DFT (r2SCAN) run on La4O2Se3 in C2/m finished: R(450 nm) = 16 %, R(550 nm) = 12 %, R(633 nm) = 11 %, R(650 nm) = 12 %
DFT (r2SCAN) run on Sn2PdSr in Cmcm finished: R(450 nm) = 44 %, R(550 nm) = 44 %, R(633 nm) = 50 %, R(650 nm) = 51 %
DFT (r2SCAN) run on Ga3Mg2Sc in P4/mmm finished: R(450 nm) = 64 %, R(550 nm) = 66 %, R(633 nm) = 67 %, R(650 nm) = 68 %
DFT (r2SCAN) run on PdCaAs2 in Cmcm finished: R(450 nm) = 47 %, R(550 nm) = 42 %, R(633 nm) = 40 %, R(650 nm) = 39 %
DFT (r2SCAN) run on La2ScNiRh2Sn3 in Amm2 finished: R(450 nm) = 52 %, R(550 nm) = 52 %, R(633 nm) = 54 %, R(650 nm) = 54 %
r2SCAN+rVV10 run on AgSn2SbTe4 in P2/m finished: R(450 nm) = 66 %, R(550 nm) = 61 %, R(633 nm) = 67 %, R(650 nm) = 68 %
DFT (r2SCAN) run on InPtPdTi in F-43m finished: R(450 nm) = 37 %, R(550 nm) = 44 %, R(633 nm) = 50 %, R(650 nm) = 49 %
DFT (r2SCAN) run on CaLaPd4Al2 in P-6m2 finished: R(450 nm) = 39 %, R(550 nm) = 48 %, R(633 nm) = 63 %, R(650 nm) = 65 %
DFT (r2SCAN) run on InCo2La5 in Immm finished: R(450 nm) = 57 %, R(550 nm) = 59 %, R(633 nm) = 59 %, R(650 nm) = 59 %
DFT (r2SCAN) run on Zn3NiSc4 in P4/mmm finished: R(450 nm) = 43 %, R(550 nm) = 42 %, R(633 nm) = 45 %, R(650 nm) = 46 %
DFT (r2SCAN) run on Pt5Sr2Si3 in Ibam finished: R(450 nm) = 46 %, R(550 nm) = 57 %, R(633 nm) = 62 %, R(650 nm) = 63 %
DFT (r2SCAN) run on AlZn3Ag4 in I4/mmm finished: R(450 nm) = 68 %, R(550 nm) = 70 %, R(633 nm) = 72 %, R(650 nm) = 73 %
DFT (r2SCAN) run on SnGa3Au4Ba2 in P-4m2 finished: R(450 nm) = 61 %, R(550 nm) = 66 %, R(633 nm) = 67 %, R(650 nm) = 66 %
DFT (r2SCAN) run on Al3Zn2Ag2 in C2/m finished: R(450 nm) = 78 %, R(550 nm) = 77 %, R(633 nm) = 74 %, R(650 nm) = 74 %
DFT (r2SCAN) run on Al2Ni4Y2La in C2/m finished: R(450 nm) = 51 %, R(550 nm) = 55 %, R(633 nm) = 57 %, R(650 nm) = 58 %
DFT (r2SCAN) run on PdIr9W2 in P4/mmm finished: R(450 nm) = 67 %, R(550 nm) = 70 %, R(633 nm) = 67 %, R(650 nm) = 67 %
DFT (r2SCAN) run on IrTcCeSi2 in I-4m2 finished: R(450 nm) = 45 %, R(550 nm) = 50 %, R(633 nm) = 46 %, R(650 nm) = 46 %
DFT (r2SCAN) run on Au3AgBa2As4 in P-4m2 finished: R(450 nm) = 40 %, R(550 nm) = 40 %, R(633 nm) = 39 %, R(650 nm) = 39 %
DFT (r2SCAN) run on BaCa2Cu in Cmcm finished: R(450 nm) = 53 %, R(550 nm) = 63 %, R(633 nm) = 65 %, R(650 nm) = 66 %
DFT (r2SCAN) run on PtSc2Se in Cmcm finished: R(450 nm) = 37 %, R(550 nm) = 37 %, R(633 nm) = 36 %, R(650 nm) = 36 %
r2SCAN+rVV10 run on SnTe2 (tin ditelluride) in P63mc finished: R(450 nm) = 38 %, R(550 nm) = 43 %, R(633 nm) = 46 %, R(650 nm) = 49 %
r2SCAN+rVV10 run on InHg2AgSe4 in I-42m finished: R(450 nm) = 27 %, R(550 nm) = 33 %, R(633 nm) = 31 %, R(650 nm) = 30 %
DFT (r2SCAN) run on AuNiSb4 in P21/c finished: R(450 nm) = 66 %, R(550 nm) = 66 %, R(633 nm) = 65 %, R(650 nm) = 65 %
r2SCAN+rVV10 run on In2Sn2S3 in C2/c finished: R(450 nm) = 50 %, R(550 nm) = 48 %, R(633 nm) = 47 %, R(650 nm) = 47 %
DFT (r2SCAN) run on perovskite-type Rh3SmB finished: R(450 nm) = 61 %, R(550 nm) = 52 %, R(633 nm) = 54 %, R(650 nm) = 54 %
DFT (r2SCAN) run on GaZn3Au4 in I4/mmm finished: R(450 nm) = 71 %, R(550 nm) = 72 %, R(633 nm) = 74 %, R(650 nm) = 75 %
DFT (r2SCAN) run on Pd7GeP2 in I4/mmm finished: R(450 nm) = 48 %, R(550 nm) = 58 %, R(633 nm) = 60 %, R(650 nm) = 61 %
DFT (r2SCAN) run on PdRhLaGe2 in P4/nmm finished: R(450 nm) = 39 %, R(550 nm) = 41 %, R(633 nm) = 54 %, R(650 nm) = 56 %
DFT (r2SCAN) run on Zn2ScLa in P4/mmm finished: R(450 nm) = 62 %, R(550 nm) = 55 %, R(633 nm) = 54 %, R(650 nm) = 54 %
DFT (r2SCAN) run on Ru3Er2Si5 in Ibam finished: R(450 nm) = 44 %, R(550 nm) = 43 %, R(633 nm) = 44 %, R(650 nm) = 45 %
DFT (r2SCAN) run on InAu4Sc3 in P4/mmm finished: R(450 nm) = 40 %, R(550 nm) = 43 %, R(633 nm) = 49 %, R(650 nm) = 50 %
DFT (r2SCAN) run on MnGe (manganese monogermanide) in P63/mmc finished: R(450 nm) = 50 %, R(550 nm) = 50 %, R(633 nm) = 49 %, R(650 nm) = 50 %